Calculations on p-type conduction in silver selenate (Fddd, #70) with r²SCAN + spin-orbit coupling (remark: The undoped crystal's own electrons and holes change the coefficient by 10 μV/K or more up to 10¹⁸ per cm³ at 600 K and up to 10¹⁹ at 900 K, and the second set's often at heavier doping and lower temperature too. Those values, of which some even have their sign reversed, hang on the gap, and on giving electrons and holes the same relaxation time. r2SCAN usually makes a gap too narrow. HSE06 gives these bands a gap of 2.16 eV) yield a S at carrier concentration 1e+18 cm⁻³ and T = 600 K of 785 μV K⁻¹, a S at carrier concentration 1e+19 cm⁻³ and T = 600 K of 623 μV K⁻¹, a S at carrier concentration 1e+20 cm⁻³ and T = 600 K of 424 μV K⁻¹ and a S at carrier concentration 1e+21 cm⁻³ and T = 600 K of 226 μV K⁻¹.
With r²SCAN + spin-orbit coupling, we obtain for electrons in MgCuAs (P4/nmm) (remark: The undoped crystal's own electrons and holes change the coefficient by 10 μV/K or more up to 10¹⁹ per cm³ at 300 K, up to 10²⁰ at 600 K and up to 10²⁰ at 900 K, and the second set's often at heavier doping and lower temperature too. Those values, of which some even have their sign reversed, hang on the gap, and on giving electrons and holes the same relaxation time. r2SCAN usually makes a gap too narrow. HSE06 gives these bands a gap of 0.16 eV) a S at carrier concentration 1e+18 cm⁻³ and T = 600 K of 65 μV K⁻¹, a S at carrier concentration 1e+19 cm⁻³ and T = 600 K of 12 μV K⁻¹, a S at carrier concentration 1e+20 cm⁻³ and T = 600 K of -159 μV K⁻¹ and a S at carrier concentration 1e+21 cm⁻³ and T = 600 K of -70 μV K⁻¹.
With r²SCAN + spin-orbit coupling, we obtain for electrons in MgCd2O3 (Cc) a S at carrier concentration 1e+18 cm⁻³ and T = 600 K of -391 μV K⁻¹, a S at carrier concentration 1e+19 cm⁻³ and T = 600 K of -203 μV K⁻¹ and a S at carrier concentration 1e+20 cm⁻³ and T = 600 K of -69 μV K⁻¹.
Calculations on p-type conduction in BK3P2 (C2/c, #15) with r²SCAN + spin-orbit coupling yield a S at carrier concentration 1e+18 cm⁻³ and T = 600 K of 708 μV K⁻¹, a S at carrier concentration 1e+19 cm⁻³ and T = 600 K of 510 μV K⁻¹, a S at carrier concentration 1e+20 cm⁻³ and T = 600 K of 316 μV K⁻¹ and a S at carrier concentration 1e+21 cm⁻³ and T = 600 K of 140 μV K⁻¹.
With r²SCAN + spin-orbit coupling, we obtain for p-type conduction in Ag2HgS3SeSn (Cm, #8) (remark: The undoped crystal's own electrons and holes change the coefficient by 10 μV/K or more up to 10¹⁸ per cm³ at 300 K, up to 10¹⁹ at 600 K and up to 10²⁰ at 900 K, and the second set's often at heavier doping and lower temperature too. Those values, of which some even have their sign reversed, hang on the gap, and on giving electrons and holes the same relaxation time. r2SCAN usually makes a gap too narrow. HSE06 gives these bands a gap of 0.83 eV) a S at carrier concentration 1e+18 cm⁻³ and T = 600 K of -101 μV K⁻¹, a S at carrier concentration 1e+19 cm⁻³ and T = 600 K of 287 μV K⁻¹, a S at carrier concentration 1e+20 cm⁻³ and T = 600 K of 278 μV K⁻¹ and a S at carrier concentration 1e+21 cm⁻³ and T = 600 K of 133 μV K⁻¹.
Calculations on p-type conduction in barium calcium tungstate (I4/m, #87) with HSE06 + spin-orbit coupling yield a S at carrier concentration 1e+18 cm⁻³ and T = 600 K of 838 μV K⁻¹, a S at carrier concentration 1e+19 cm⁻³ and T = 600 K of 640 μV K⁻¹, a S at carrier concentration 1e+20 cm⁻³ and T = 600 K of 442 μV K⁻¹ and a S at carrier concentration 1e+21 cm⁻³ and T = 600 K of 244 μV K⁻¹.
Calculations on conduction electrons in O7Ta2Zn2 (C2/c, #15) with HSE06 + spin-orbit coupling yield a S at carrier concentration 1e+18 cm⁻³ and T = 600 K of -669 μV K⁻¹, a S at carrier concentration 1e+19 cm⁻³ and T = 600 K of -471 μV K⁻¹, a S at carrier concentration 1e+20 cm⁻³ and T = 600 K of -275 μV K⁻¹ and a S at carrier concentration 1e+21 cm⁻³ and T = 600 K of -97 μV K⁻¹.
Calculations on conduction electrons in Li2O2Pd (Immm, #71) with r²SCAN + spin-orbit coupling yield a S at carrier concentration 1e+18 cm⁻³ and T = 600 K of -682 μV K⁻¹, a S at carrier concentration 1e+19 cm⁻³ and T = 600 K of -484 μV K⁻¹, a S at carrier concentration 1e+20 cm⁻³ and T = 600 K of -289 μV K⁻¹ and a S at carrier concentration 1e+21 cm⁻³ and T = 600 K of -120 μV K⁻¹.